Computed values

At the DFT-HSE06 level, the Ag 3d5/2 level in silver indium telluride (AgInTe<sub>2</sub>) (space group I-42d) shows a binding energy relative to the valence band maximum of 365.62 eV.